With r2SCAN, we obtain for Sc2Ir3Al (Cmmm) an interband ε_2 at 3 eV of 9.7 and an interband ε_2 at 5 eV of 15.
Calculations on hcp Ni with r2SCAN yield an interband ε_2 at 3 eV of 11 and an interband ε_2 at 5 eV of 3.6.